Computed values

## Cs-Pt compound Cs6Pt5 [R-3]
r2SCAN results
magnetic moment: 0.00 μB/formula unit

## Fe-Co-Pd compound FeCo6Pd [Pmm2]
HISS results
remark: another spin order may be lower
magnetic moment per formula unit: 14.53 μB

## InGe2As [Pmm2]
r2SCAN+rVV10 results
total magnetic moment per formula unit: 0.00 μB

## AgAuScInO4 [P2_1/m]
HSE06 results
total magnetic moment: 0.00 μB/formula unit

## Ni6Pd2Hg2Zn5Al2 [Cmmm]
r2SCAN results
magnetic moment: 0.00 μB per formula unit

## bismuth scandium oxide [Pnma]
r2SCAN results
magnetic moment per formula unit: 0.00 μB

## Sc3SBr7 [P3m1]
r2SCAN+rVV10 results
net moment per formula unit: 0.00 μB

## Na3BaGe3 [P63/m]
r2SCAN results
magnetic moment: 0.00 μB/formula unit

## CoMg3O4 (cobalt magnesium oxide) [Pm]
HSE06 results
magnetic moment per formula unit: 0.00 μB

## Sc-Ga compound Sc5Ga [Cm]
r2SCAN results
net magnetic moment: 0.00 μB per formula unit

## Nb2F13 (niobium fluoride) [P-1]
r2SCAN+rVV10 results
net magnetic moment per f.u.: 1.00 μ_B

## ZrNb2MoN4 [P-6m2]
LDA results
total spin moment per formula unit: 0.00 μB

## Al3AsS3 [P6_3mc]
r2SCAN+rVV10 results
magnetic moment per formula unit: 0.00 μB

## Ni5SiO8 [C2/m]
r2SCAN+U results
net moment: 0.00 μB/formula unit

## Ta-V-Pt compound Ta5VPt2 [P-4m2]
MS-B86bl results
total magnetic moment: 1.04 μB/formula unit

## GeSi2O2 [C2]
r2SCAN results
total magnetic moment: 0.00 μB per formula unit

## Al3SiCN3 [P3m1]
r2SCAN results
total spin moment per formula unit: 0.00 μB

## Ru2Ge3 (ruthenium germanide) [I4/mmm]
r2SCAN results
remark: another spin order may be lower
total spin moment per formula unit: 1.31 μB

## In15B2As15S62F2 [P1]
r2SCAN+rVV10 results
magnetic moment: 0.00 μB/formula unit

## BaAl2As2 (barium aluminum arsenide) [P2_1/c]
r2SCAN results
magnetic moment: 0.00 μB/formula unit

## Y2NiF8 (yttrium nickel fluoride) [C2/m]
r2SCAN+U results
remark: the magnetic order is undecided
net magnetic moment: 0.00 μB/formula unit

## ErPt [Pnma]
r2SCAN results
remark: other calculations of this phase find no net moment
magnetic moment per formula unit: 2.92 μB

## CaMg4HgSi (calcium magnesium mercury silicide) [P4/mmm]
r2SCAN results
total magnetization: 0.00 μB per formula unit

## Eu2ZrNb2O10 (europium zirconium niobium oxide) [I4_1/a]
r2SCAN results
remark: the magnetic order is undecided
net moment: 12.0 μB/formula unit